Calculated properties

compound & space group & system & theory & net magnetic moment [μB per atom] \\
\hline
FeTi2Si2 & P4/mbm & - & hybrid DFT (HSE06) & 0.40 \\
W$_4$Mo$_5$ & I4/mmm & - & DFT (r2SCAN) & 0.00 \\
Hg2P2Se6 & C2/c & - & r²SCAN+U+rVV10 & 0.00 \\
Ru$_3$Pt$_2$ & P4/nmm & - & DFT (r2SCAN) & 0.00 \\
Co$_2$Ni$_3$As$_2$ & Ibam & - & DFT (r2SCAN) & 0.00 \\
WFe$_4$Pd & F$\bar{4}$3m & - & DFT (r2SCAN) & 1.41 \\
Na$_2$Rh & Fm$\bar{3}$m & pressurized to 1 GPa & r²SCAN+SOC & 0.28 \\
InGaAsP & R3m & - & r²SCAN+rVV10 & 0.00 \\